Computed values

| crystal | space group | theory | cohesive energy by diffusion Monte Carlo [eV per atom] |
|---|---|---|---|
| trichlorosulfonium tetrachloroaluminate | Pc | diffusion Monte Carlo on cohesion (with LDA's fixed nodes) | 2.73 |
| CaAlO(BO3) | Ccc2 | diffusion Monte Carlo on cohesion (with LDA's fixed nodes) | 6.38 |
| AlPS4 | P-42c | diffusion Monte Carlo on cohesion (with LDA's fixed nodes) | 3.82 |
| MgAl2SiN4 | I-42m | diffusion Monte Carlo on cohesion (with LDA's fixed nodes) | 5.54 |
| hexagonal beryllium nitride | - | diffusion Monte Carlo on cohesion (with LDA's fixed nodes) | 5.16 |
| strontium aluminate | P21 | diffusion Monte Carlo on cohesion (with LDA's fixed nodes) | 6.17 |
| Sr3AlO4F | I4/mcm | diffusion Monte Carlo on cohesion (with LDA's fixed nodes) | 5.67 |